Task: estimate the r²SCAN result for the (011) surface of MoRu6Al5 in Immm (ending in Al over Ru, Al, Ru, Al, Ru and Mo).
Answer: work function φ 4.2 eV

Task: estimate the r2SCAN+U shifted to the HSE06 gap result for hexagonal FeInO₃.
Answer: ordinary refractive index at 589 nm 2.20 and nc(589 nm) 2.21

Q: What does r2SCAN+rVV10 give for monoclinic O₃SeSr in P2₁/c?
A: The distance between the nearest selenium and oxygen atoms is 1.70 angstrom and the distance between the nearest strontium and oxygen atoms is 2.51 angstrom.

Q: What does r²SCAN give for cubic RuTcZr₂ in Fm-3m?
A: The DOS at EF is 0.41 per eV per atom.

Q: What does r²SCAN give for orthorhombic NbNiTi in Ima2?
A: The electric field gradient (EFG) Vzz at titanium nuclei is 2.09 ×10²¹ V/m², the quadrupole asymmetry parameter for titanium is 0.76, the modulus of the titanium nuclear quadrupole coupling e²Qq/h is 12.5 MHz, the max. NQR freq. (Ti) is 2.52 MHz, the electric field gradient (EFG) Vzz at niobium nuclei is -5.52 ×10²¹ V/m² and the quadrupole asymmetry parameter for niobium is 0.84.

Task: estimate the DD-RSH-CAM result for K on Ba's site in Ba5Se4S in Immm (site 2a at 0 0 0) (remark: further charges may be stable).
Answer: (+/-) transition level above the valence band 0.41 eV and (+/-) transition level below the conduction band 3.08 eV

Q: What does r²SCAN give for monoclinic Al₃As₅GaIn₃P₂ in Cm?
A: The average electron effective mass is 0.10 m_e.

Q: What does PBEsol give for Zn4Al3GaP4O4 in P1?
A: The average electron effective mass is 0.20 m_e.

Q: What does HSE06 give for the point defect Al(Si) in beta-K2SO4-type Ba₂O₄Si?
A: The 0–0 transition energy for electron capture starting from charge state 0 is 5.42 eV, the lattice relaxation energy for electron capture by the 0 charge state is 1.29 eV, the mean phonon energy ħω for electron capture at q = 0 is 50 meV, the HR factor S, lower limit (e⁻ capture, charge state 0) is 25.9, the configuration-coordinate crossing-point barrier for electron capture by the 0 charge state is 3.31 eV and the peak emission energy Eem for electron capture at charge 0 (if radiative) is 4.13 eV.

Task: estimate the r²SCAN result for Sr2Au4ZnIn3 in P-4m2.
Answer: 400–700 nm absorption cross section per volume of a sphere in water in the small-particle limit 24 μm²/μm³ and 700–1350 nm absorption cross section per volume of a sphere in water in the small-particle limit 4.5 μm²/μm³

Task: estimate the r²SCAN result for In2Ga2P3Bi in R3m (remark: metallic, and in good metals electrons carry most of the heat; the lattice part leaves out scattering by electrons, so may be too high).
Answer: wavenumber of the lowest-lying optical phonon at the Brillouin zone centre (negative if imaginary) 34.05 cm-1, average lattice thermal conductivity at 300 K 12.78 W/m-K, κph(300 K) perpendicular to the c axis 15.68 W/m-K and mean κ_lat of the monoisotopic crystal at T = 300 K 12.88 W/m-K

Q: What does r2SCAN+SOC give for hexagonal HfPd₂ in P6/mmm?
A: The average volume per atom is 17 A^3/atom.